Calculated properties

When diruthenium trisilicide (space group P63/mmc, hexagonal) is calculated with PBEsol, the formation energy per atom is -0.35 eV atom⁻¹.
We ran r2SCAN+rVV10 on C8H6O3W (space group P21/c, monoclinic) and found that its formation energy per atom is -0.25 eV atom⁻¹.